Computed values

MoCr5Si2 in P-4m2
functional: r2SCAN
ρλ figure of merit along the worst transport axis: 11.3 ×10⁻¹⁶ Ω m²

Al₄PtAcSi₂ in P4/mmm
functional: r2SCAN
ρλ figure of merit along the worst transport axis: 48.1 ×10⁻¹⁶ Ω m²